First-principles data

DFT-r2SCAN gives Ca2In2Te3 [No. 166] a net magnetic moment of 0.00 μB/atom.
DFT-PBEsol predicts that Ba2RuFeO6 [No. 123] (P4/mmm order with 67% unlike pairs) has a net magnetic moment of 0.44 μB/atom.
EV93 gives Cr3Fe2Co2 [No. 8] a net magnetic moment of 1.04 μB/atom.
r2SCAN+rVV10 predicts that BAsO3Se [No. 2] has a net magnetic moment of 0.00 μB/atom.
DFT-r2SCAN predicts that Gd3Pt [No. 62] has a net magnetic moment of 5.94 μB/atom.
HSE06+D3 predicts that K2MgSn [No. 194] has a net magnetic moment of 0.00 μB/atom.
r2SCAN+U gives Na2MnFe2(PO4)3 [C2/c] a net magnetic moment of 0.00 μB/atom.
DFT-r2SCAN predicts that Pd9Ag2Au [No. 123] has a net magnetic moment of 0.10 μB/atom.
r2SCAN+U gives CrAsO4 [I41md] a net magnetic moment of 0.00 μB/atom.
DFT-r2SCAN gives Ta9W [No. 65] a net magnetic moment of 0.00 μB/atom.
r2SCAN+rVV10 gives Bi2O3 [No. 62] a net magnetic moment of 0.00 μB/atom.
DFT-r2SCAN gives Ru6Cd5P [Immm] (at 10 GPa) a net magnetic moment of 0.34 μB/atom.
r2SCAN+rVV10 predicts that CoAs2O6 [No. 162] (remark: not the ground state) has a net magnetic moment of 0.33 μB/atom.
DFT-r2SCAN predicts that TiNbRhIr [No. 119] has a net magnetic moment of 0.00 μB/atom.
r2SCAN+rVV10 gives Ta4VFe5 [P4/mmm] (remark: doubtful) a net magnetic moment of 0.47 μB/atom.
DFT-r2SCAN gives YCo2Al2B [No. 123] (remark: the magnetic order is undecided) a net magnetic moment of 0.21 μB/atom.